orthorhombic Ra2HgF6 [#71] / r2SCAN meta-GGA / me*[100]: 0.61 m_e / b-axis electron effective mass: 0.72 m_e / electron mass parallel to the c-axis: 0.77 m_e
monoclinic CuAuS4 [#11] / r2SCAN meta-GGA / electron mass parallel to the c-axis: 0.33 m_e / effective mass of electrons normal to the (100) plane: 1.2 m_e / b-axis electron effective mass: 2.6 m_e
RbGdMgSe3 [Cmcm] / r2SCAN+rVV10 / electron mass parallel to the c-axis: 9.7 m_e / me*[100]: 16 m_e
orthorhombic NaU2O2Br6 [#71] / r2SCAN+rVV10 / electron mass parallel to the c-axis: 26 m_e / b-axis electron effective mass: 30 m_e
rhombohedral BiCrO3 [#161] / r2SCAN+U / electron effective mass in the ab plane: 0.59 m_e / electron mass parallel to the c-axis: 0.50 m_e
Cs5GeAs3 [Pnma] / r2SCAN+rVV10 / b-axis electron effective mass: 1.1 m_e / me*[100]: 1.4 m_e / electron mass parallel to the c-axis: 4.0 m_e
LiCrO3F [C2/m] / r2SCAN meta-GGA / conduction-band effective mass at 14° from [101]: 3.5 m_e / b-axis electron effective mass: 3.6 m_e / conduction-band effective mass at 16° from [10−1]: 4.5 m_e
monoclinic Sr4As2O [#11] / r2SCAN+rVV10 / effective mass of electrons normal to the (100) plane: 0.16 m_e / b-axis electron effective mass: 0.18 m_e / electron mass parallel to the c-axis: 0.40 m_e